Simulation summary

cubic UFe₂In [#225] / MACE-MPA-0 (machine-learned potential) / unit-cell volume (Z = 4) 271.0 Å³ / volume per atom 16.94 Å³
tetragonal Y₃Ni₄B₄C₃ [#139] / r²SCAN / unit-cell volume (Z = 2) 320.9 Å³
tetragonal NaMgAs [#129] / r²SCAN+rVV10 / unit-cell volume 135.8 Å³ / number of atoms in the cell 6 / volume per atom 22.63 Å³
tetragonal MgSc₂Mn [#123] / GGA-PBEsol / unit-cell volume 77.00 Å³ / number of atoms in the cell 4
tetragonal magnesium thioaluminate (MgAl₂S₄) [#82] / GGA-PBE / unit-cell volume (14 atoms) 316.8 Å³
cubic copper(I) oxide (Cu₂O) [#224] / GGA-PBEsol / unit-cell volume 75.33 Å³ / number of formula units Z 2 / volume per atom 12.56 Å³
Y2Se2Te [Immm] / DFT-LDA / unit-cell volume (Z = 2) 297.7 Å³ / volume per atom 29.77 Å³
Ir2B3 [P63/mmc] / GGA-PBEsol / unit-cell volume 100.3 Å³ / number of atoms in the cell 10 / volume per atom 10.03 Å³
monoclinic Sc₂PS [#12] / HSE / unit-cell volume (Z = 2) 145.0 Å³
Mg2MnSbO6 [P1] / r²SCAN+U / unit-cell volume 106.1 Å³ / number of atoms in the cell 10 / volume per atom 10.61 Å³
Sr2CuAsO [P21/m] / MACE-MPA-0 (machine-learned potential) / unit-cell volume 215.8 Å³ / number of formula units Z 2
monoclinic RbK₄F₅ [#12] / r²SCAN+rVV10 / unit-cell volume 381.3 Å³ / number of formula units Z 2 / volume per atom 19.07 Å³
rhombohedral InWN₃ [#161] / r²SCAN / unit-cell volume (hexagonal axes) 363.6 Å³ / number of atoms in the cell 30
orthorhombic Ba₃GaAs₃ [#62] / r²SCAN+rVV10 / unit-cell volume (Z = 8) 1815 Å³
monoclinic Ag₂AlGaO₄ [#10] / WC / unit-cell volume (8 atoms) 93.05 Å³
tetragonal LaRuGe [#129] / vdW-DF3-opt1 / unit-cell volume (Z = 2) 129.1 Å³
In2Ga4Te5Se [Cm] / rev-vdW-DF2 / unit-cell volume 752.2 Å³ / number of formula units Z 2
TaB [Fm-3m] / r²SCAN / unit-cell volume (8 atoms) 96.24 Å³
monoclinic Mn₂MoO₆ [#8] / r²SCAN+U / unit-cell volume (Z = 4) 486.4 Å³
tetragonal RbCaAs [#129] / r²SCAN / unit-cell volume 210.2 Å³ / number of atoms in the cell 6 / volume per atom 35.04 Å³
tetragonal CsK₂OI [#123] / sX-LDA / unit-cell volume 155.0 Å³ / number of atoms in the cell 5
rock salt cesium bromide [#225] / r²SCAN+rVV10 / unit-cell volume 376.8 Å³ / number of formula units Z 4 / volume per atom 47.10 Å³
monoclinic Ag₇AuIn₂Sb [#8] / GGA-PBEsol / unit-cell volume (22 atoms) 401.5 Å³
pyrite-type platinum diantimonide / DFT-LDA / unit-cell volume 264.8 Å³ / number of atoms in the cell 12
Al3Zn [Pm-3m] / PET-OMat-S (machine-learned potential) / unit-cell volume (Z = 1) 65.06 Å³
tetragonal gadolinium vanadate (GdVO₄) [#141] / HSE06+D3 / unit-cell volume 322.3 Å³ / number of formula units Z 4 / volume per atom 13.43 Å³
trigonal ZnBe₃Te₄ [#156] / r²SCAN+rVV10 / unit-cell volume 381.3 Å³ / number of formula units Z 2 / volume per atom 23.83 Å³
thortveitite-type scandium disilicate / HSE / unit-cell volume 252.8 Å³ / number of atoms in the cell 22
orthorhombic Sn₂Cd₃SSe₄ [#44] / PET-OMat-S (machine-learned potential) / unit-cell volume (Z = 2) 656.2 Å³
SrCa2AsBr3 [P4/mmm] / GGA-PBEsol / unit-cell volume (7 atoms) 213.5 Å³
SnSbTe3 [R-3] / rev-vdW-DF2 / unit-cell volume (hexagonal axes, Z = 6) 1031 Å³
tetragonal TiMnSn₄ [#125] / r²SCAN / unit-cell volume (12 atoms) 258.8 Å³